- Cs3KRb2Au3Cl3 [Cm]: SCAN+rVV10 formation energy referenced to the R3m phases of CsRbAuCl and CsKAuCl 1.007 meV atom⁻¹